Simulation summary

Ta8Os in #139 by DFT (r2SCAN) → volume of the unit cell (18 atoms) 314.6 Å³
CdTe in Pmmn by DFT (PBEsol) → volume of the unit cell 448.5 Å³, number of atoms in the cell 12
Ni2GeSi in #59 by DFT (r2SCAN) → volume of the unit cell 97.20 Å³, number of atoms in the cell 8, volume per atom 12.15 Å³
RhPdPt14 in #38 by DFT (r2SCAN) → volume of the unit cell (Z = 2) 488.3 Å³, volume per atom 15.26 Å³